DFT results

Crystal & Symmetry & Theory & Result \\
\hline
intermetallic HfNi$_4$Al$_8$ & I4/mmm & DFT (r2SCAN) & volume of the unit cell 354.9 Å³; number of formula units Z 2 \\
PtIn2 & Fm-3m & DFT (r2SCAN) & cell volume (Z = 4) 262.7 Å³ \\
intermetallic MoIrAl$_2$ & P4/nmm & DFT-PBE & unit cell volume (Z = 2) 117.4 Å³ \\
AlGaPSb & Pm & DFT (r2SCAN) & unit cell volume (8 atoms) 195.5 Å³ \\
Ti$_3$HfCN & Amm2 & hybrid DFT (HSE06) & cell volume V 159.6 Å³; number of atoms in the cell 12; volume per atom 13.30 Å³ \\
Hf3Co2RhAs3 & P3m1 & DFT (r2SCAN) & unit cell volume 151.4 Å³; number of formula units Z 1; volume per atom 16.82 Å³ \\
intermetallic LaNi$_3$Cu$_2$ & P6/mmm & DFT (r2SCAN) & cell volume (6 atoms) 86.67 Å³; volume per atom 14.45 Å³ \\
intermetallic RhCu & R$\bar{3}$m & DFT-PBEsol & unit cell volume (hexagonal axes) 75.72 Å³; number of formula units Z 3; volume per atom 12.62 Å³ \\
antimony(III) oxide fluoride (SbOF) & P2$_1$2$_1$2$_1$ & DFT (r2SCAN) & unit-cell volume 208.7 Å³; number of formula units Z 4 \\
intermetallic BaSrAg$_2$Ga$_2$ & P$\bar{3}$m1 & MACE-MPA-0 (machine-learned potential) & cell volume V 169.6 Å³; number of formula units Z 1 \\
RbScMgBr6 & P312 & DFT-PBEsol & unit cell volume (9 atoms) 309.6 Å³ \\
ScIn5B2N8 & P3m1 & DFT (r2SCAN) & unit-cell volume 212.6 Å³; number of formula units Z 1; volume per atom 13.29 Å³ \\
lead titanium sulfide PbTiS$_3$ & Pm$\bar{3}$m & DFT (r2SCAN) & unit cell volume 107.8 Å³; number of formula units Z 1; volume per atom 21.56 Å³ \\
potassium lithium osmium bromide KLiOsBr$_6$ & P$\bar{3}$1c & r2SCAN+rVV10 & cell volume 545.4 Å³; number of formula units Z 2 \\
farringtonite Mg3(PO4)2 & P21/c & DFT (r2SCAN) & unit cell volume (26 atoms) 316.7 Å³ \\
barium strontium zirconium oxide BaSr$_2$Zr$_3$O$_9$ & P4/mmm & MACE-MPA-0 (machine-learned potential) & unit cell volume (15 atoms) 224.9 Å³ \\
intermetallic ZrCo$_2$Al$_5$ & I4/mmm & DFT (r2SCAN) & cell volume 229.1 Å³; number of atoms in the cell 16; volume per atom 14.32 Å³ \\
cobalt selenide Co$_5$Se$_8$ & F$\bar{4}$3m & DFT (r2SCAN) & volume of the conventional unit cell (Z = 4) 966.2 Å³ \\
ordered Sc$_4$ZrMg$_{0.5}$Zn$_{0.5}$ & I4/mmm & HSEsol & unit cell volume (24 atoms) 546.3 Å³ \\
C$_{15}$H$_{14}$F$_2$N$_2$O & P2$_1$2$_1$2 & r2SCAN+rVV10 & unit cell volume 633.8 Å³; number of formula units Z 2; volume per atom 9.320 Å³ \\
gold silver antimonide Au$_2$AgSb & P4/mmm & DFT (LDA) & unit-cell volume 73.61 Å³; number of formula units Z 1 \\
francium strontium antimonide FrSrSb & P4/nmm & r2SCAN+rVV10 & unit-cell volume 287.9 Å³; number of atoms in the cell 6 \\
tantalum nickel antimonide TaNiSb & P6$_3$/mmc & DFT-PBEsol & cell volume V (6 atoms) 95.45 Å³ \\
mercury zinc sulfide Hg$_3$Zn$_2$S$_5$ & I$\bar{4}$m2 & DFT (LDA) & volume of the conventional unit cell 446.1 Å³; number of formula units Z 2; volume per atom 22.31 Å³ \\